At the B3PW91 level, zinc monoxide (No. 156) shows a conventional cell volume of 145.0 Å³ and a number of atoms in the cell of 12.

At the PET-OMat-S (machine-learned potential) level, Ca2LaAg2Ge2 (No. 166) shows a conventional cell volume (hexagonal axes, Z = 3) of 523.8 Å³.

According to PET-MAD-S 1.6 (machine-learned potential), ScTa2Sn4 (No. 139) has a conventional cell volume of 302.7 Å³ and a number of formula units Z of 2.

At the r2SCAN+D4 level, BiXeF7 (No. 11) shows a conventional cell volume (18 atoms) of 366.8 Å³ and a volume per atom of 20.38 Å³.

According to r²SCAN, Ir3Si (No. 140) has a conventional cell volume of 220.0 Å³ and a number of formula units Z of 4.

According to PBE, GeSiO4 (No. 109) has a conventional cell volume of 213.2 Å³, a number of formula units Z of 4 and a volume per atom of 8.885 Å³.

According to PBEsol, NbFe2Si (No. 225) has a conventional cell volume of 192.7 Å³ and a number of atoms in the cell of 16.

At the PBE level, L12 NbZn3 shows a conventional cell volume (4 atoms) of 60.85 Å³ and a volume per atom of 15.21 Å³.